Computed values

Formula & Space group & System & Theory & Remark & Result \\
\hline
HoWO4Cl & C2/m & electrons & r2SCAN with spin–orbit coupling & - & maximum PF/τ at 300 K 4.8 ×10¹⁰ W/(m K² s); maximum PF/τ at 600 K 11 ×10¹⁰ W/(m K² s); maximum PF/τ at 900 K 16 ×10¹⁰ W/(m K² s) \\
CuScTiS4 & Imma & holes & r2SCAN with spin–orbit coupling & The undoped crystal's own electrons and holes change the coefficient by 10 μV/K or more up to 10²⁰ per cm³ at 300 K, up to 10²⁰ at 600 K and up to 10²⁰ at 900 K, and the second set's often at heavier doping and lower temperature too. Those values hang on the overlap, and on giving electrons and holes the same relaxation time. r2SCAN can close a real gap. HSE06 gives these bands a gap of 0.34 eV & (S²σ/τ)_max at T = 600 K subject to abs(S) ≥ 100 μV/K 26 ×10¹⁰ W/(m K² s) \\
Y$_{3}$ScS$_{6}$ & P2$_{1}$/m & electrons & r2SCAN with spin–orbit coupling & - & maximum PF/τ at 300 K 4.9 ×10¹⁰ W/(m K² s); maximum PF/τ at 600 K 10 ×10¹⁰ W/(m K² s); maximum PF/τ at 900 K 14 ×10¹⁰ W/(m K² s) \\
half-Heusler ScPdSb & - & electrons & HSE06 with spin–orbit coupling & - & maximum PF/τ at 300 K 21 ×10¹⁰ W/(m K² s); maximum PF/τ at 600 K 53 ×10¹⁰ W/(m K² s); maximum PF/τ at 900 K 89 ×10¹⁰ W/(m K² s) \\
Ag$_{2}$GaAlTe$_{4}$ & I-4 & electrons & r2SCAN with spin–orbit coupling & - & (S²σ/τ)_max at T = 300 K subject to abs(S) ≥ 100 μV/K 1.7 ×10¹⁰ W/(m K² s); (S²σ/τ)_max at T = 600 K subject to abs(S) ≥ 100 μV/K 14 ×10¹⁰ W/(m K² s) \\
Ti(SeO$_{3}$)$_{2}$ & P2$_{1}$/c & electrons & HSE06 with spin–orbit coupling & - & maximum PF/τ at 300 K 17 ×10¹⁰ W/(m K² s); maximum PF/τ at 600 K 29 ×10¹⁰ W/(m K² s); maximum PF/τ at 900 K 31 ×10¹⁰ W/(m K² s) \\
YCuOS & P4/nmm & holes & HSE06 with spin–orbit coupling & - & maximum PF/τ at 300 K 14 ×10¹⁰ W/(m K² s); maximum PF/τ at 600 K 30 ×10¹⁰ W/(m K² s); maximum PF/τ at 900 K 44 ×10¹⁰ W/(m K² s) \\
Cs$_{2}$PbCl$_{6}$ & Fm-3m & holes & r2SCAN with spin–orbit coupling & - & maximum PF/τ at 300 K 21 ×10¹⁰ W/(m K² s); maximum PF/τ at 600 K 31 ×10¹⁰ W/(m K² s); maximum PF/τ at 900 K 36 ×10¹⁰ W/(m K² s) \\
KAlF$_{4}$ & P4/mmm & holes & r2SCAN with spin–orbit coupling & The holes are so heavy that they may hop rather than move in bands, which the calculation assumes & maximum PF/τ at 300 K 22 ×10¹⁰ W/(m K² s); maximum PF/τ at 600 K 32 ×10¹⁰ W/(m K² s); maximum PF/τ at 900 K 34 ×10¹⁰ W/(m K² s) \\
Ba(SCN)Cl & P2$_{1}$/m & holes & HSE06 with spin–orbit coupling & - & maximum PF/τ at 300 K 12 ×10¹⁰ W/(m K² s); maximum PF/τ at 600 K 27 ×10¹⁰ W/(m K² s); maximum PF/τ at 900 K 32 ×10¹⁰ W/(m K² s) \\
SnS & Cmcm & electrons & HSE06 with spin–orbit coupling & - & maximum PF/τ at 300 K 6.2 ×10¹⁰ W/(m K² s); maximum PF/τ at 600 K 23 ×10¹⁰ W/(m K² s); maximum PF/τ at 900 K 49 ×10¹⁰ W/(m K² s) \\
YScN2 & R-3m & electrons & r2SCAN with spin–orbit coupling & The undoped crystal's own electrons and holes change the coefficient by 10 μV/K or more up to 10¹⁸ per cm³ at 600 K and up to 10¹⁹ at 900 K, and the second set's often at heavier doping and lower temperature too. Those values hang on the gap, and on giving electrons and holes the same relaxation time. r2SCAN usually makes a gap too narrow. HSE06 gives these bands a gap of 0.94 eV & maximum PF/τ at 300 K 9.8 ×10¹⁰ W/(m K² s); maximum PF/τ at 600 K 26 ×10¹⁰ W/(m K² s); maximum PF/τ at 900 K 47 ×10¹⁰ W/(m K² s) \\
La$_{2}$ZnTi$_{2}$O$_{8}$ & P-4m2 & holes & HSE06 with spin–orbit coupling & - & maximum PF/τ at 300 K 15 ×10¹⁰ W/(m K² s); maximum PF/τ at 600 K 36 ×10¹⁰ W/(m K² s); maximum PF/τ at 900 K 51 ×10¹⁰ W/(m K² s) \\
chalcopyrite ZnSnP$_{2}$ & - & electrons & HSE06 with spin–orbit coupling & - & (S²σ/τ)_max at T = 300 K subject to abs(S) ≥ 100 μV/K 18 ×10¹⁰ W/(m K² s) \\
YCuS$_{2}$ & Pnma & electrons & r2SCAN with spin–orbit coupling & - & maximum PF/τ at 300 K 16 ×10¹⁰ W/(m K² s); maximum PF/τ at 600 K 36 ×10¹⁰ W/(m K² s); maximum PF/τ at 900 K 60 ×10¹⁰ W/(m K² s) \\
Al2GeS & I-42d & electrons & HSE06 with spin–orbit coupling & - & (S²σ/τ)_max at T = 300 K subject to abs(S) ≥ 100 μV/K 4.9 ×10¹⁰ W/(m K² s); (S²σ/τ)_max at T = 600 K subject to abs(S) ≥ 100 μV/K 18 ×10¹⁰ W/(m K² s) \\